Simulation summary

| Compound | Symmetry | System | Method | Remark | Result | experimental value |
|---|---|---|---|---|---|---|
| 211 MAX phase Hf2AlC (11-20) | - | 6.5 Å film | HSE06 | doubtful: it includes the strain energy of another functional's geometry | surface energy 2.44 J/m2 | - |
| cubic Laves phase ZrCo2 | - | - | BEEF-vdW | - | lattice constant a 6.950 Å | a = 6.95 Å (C15) |
| Ba2NiP3 | P21/c | - | r2SCAN | - | field gradient Vzz (Ni) 3.88 ×10²¹ V/m²; field gradient's asymmetry (Ni) 0.67; quadrupole coupling size (Ni) 15.2 MHz; highest NQR line (Ni) 8.16 MHz | - |
| Cs2Co2PaO6 | P21/m | - | r2SCAN+U | - | net magnetic moment 0.09 μB/atom | - |
| monoclinic NaYMgWO6 | P2_1, monoclinic | holes | HSE06 with spin–orbit coupling | The holes are so heavy that they may hop rather than move in bands, which the calculation assumes | Seebeck coefficient at 600 K (doping 1e+18 per cm³) 815 μV/K; Seebeck coefficient at 600 K (doping 1e+19 per cm³) 616 μV/K; Seebeck coefficient at 600 K (doping 1e+20 per cm³) 418 μV/K; Seebeck coefficient at 600 K (doping 1e+21 per cm³) 224 μV/K | - |
| tetragonal Pb4ZrTi3O12 (310) | I4mm, tetragonal | outermost layer half a layer of O, subsurface Pb, from the bulk band edges | r2SCAN | - | surface ionization energy 5.48 eV | - |
| Tl2CeP2S7 | P21/c | (001) surface, ending in TlS over P, from the bulk band edges | r2SCAN+rVV10 | - | surface ionization energy 4.89 eV | - |
| tetragonal Ca2AuGa12 | P4/mmm, tetragonal | - | r2SCAN | - | reflectance (450 nm) 64 %; reflectance (550 nm) 62 %; reflectance (633 nm) 59 %; reflectance (650 nm) 59 % | - |